Br1 Hg1 I2 in P1 by PET-MAD-S 1.6+D3(BJ) (machine-learned potential) -> unit cell volume (8 atoms) 301.8 Å³, volume per atom 37.72 Å³
tetrapalladium sulfide in P-42_1c by MACE-MPA-0 (machine-learned potential) -> unit cell volume (10 atoms) 150.1 Å³, volume per atom 15.01 Å³
Ca2 Fe3 O8 in P-1 by r2SCAN+U -> unit cell volume 154.2 Å³, number of formula units Z 1
Cl4 Cs2 Mg1 in I4/mmm by r2SCAN meta-GGA -> unit cell volume 441.8 Å³, number of atoms in the cell 14
indium(I) iodide in Cmcm by AM05 -> unit cell volume (8 atoms) 288.6 Å³
Al2 S5 Se1 Zn3 in R3 by MACE-MPA-0 (machine-learned potential) -> unit cell volume (hexagonal axes, Z = 3) 724.4 Å³
Ni4 O8 Zn1 in R-3m by r2SCAN+U -> unit cell volume (hexagonal axes) 410.3 Å³, number of formula units Z 3, volume per atom 10.52 Å³
Cu4 Ni2 Sn5 in C2/c by r2SCAN meta-GGA -> unit cell volume 745.4 Å³, number of formula units Z 4, volume per atom 16.94 Å³
Al2 As3 In2 N1 in P3m1 by GGA-PBEsol -> unit cell volume (Z = 1) 176.5 Å³, volume per atom 22.06 Å³
Al1 N2 W1 in P3m1 by PET-MAD-S 1.6 (machine-learned potential) -> unit cell volume (4 atoms) 44.17 Å³
Co1 Fe1 Si2 in Fm-3m by r2SCAN meta-GGA -> unit cell volume 165.4 Å³, number of formula units Z 4, volume per atom 10.34 Å³
hcp cadmium in P6_3/mmc by DFT-LDA -> unit cell volume 39.00 Å³, number of atoms in the cell 2
Mo1 O4 Ta1 in Cmmm by r2SCAN+U -> unit cell volume (12 atoms) 143.9 Å³
Al4PSb3 in R3m by GGA-PBEsol -> unit cell volume (hexagonal axes) 644.2 Å³, number of atoms in the cell 24, volume per atom 26.84 Å³
Cd1 Mn3 N1 in Pm-3m by GGA-PBEsol (remark: not the ground state) -> unit cell volume (5 atoms) 55.90 Å³, volume per atom 11.18 Å³
F1 O8 Pa1 S2 in P-3m1 by r2SCAN meta-GGA -> unit cell volume (Z = 1) 145.8 Å³, volume per atom 12.15 Å³
Au1 Ca2 Zn6 in P-3m1 by r2SCAN+rVV10+SOC -> unit cell volume 162.2 Å³, number of atoms in the cell 9
Co2 Ni1 Rh1 W2 in C2 by HSE06 hybrid DFT -> unit cell volume 150.2 Å³, number of atoms in the cell 12, volume per atom 12.51 Å³
rutile hafnium oxide by GGA-PBE -> unit cell volume 77.12 Å³, number of formula units Z 2
C2 Cu1 Fe1 O6 in P2_1 by r2SCAN+U+rVV10 -> unit cell volume 200.6 Å³, number of atoms in the cell 20
Al3 Zn1 in P-6m2 by r2SCAN meta-GGA -> unit cell volume (4 atoms) 62.74 Å³
Ba3 Mn2 O9 Ru1 in R3m by r2SCAN meta-GGA -> unit cell volume (hexagonal axes, 45 atoms) 598.5 Å³
Ge1 Sc4 Sn3 Ta4 in I4mm by r2SCAN+SOC -> unit cell volume 500.2 Å³, number of formula units Z 2, volume per atom 20.84 Å³
Bi1 O2 Rb1 in C2/c by DFT-LDA -> unit cell volume 316.5 Å³, number of atoms in the cell 16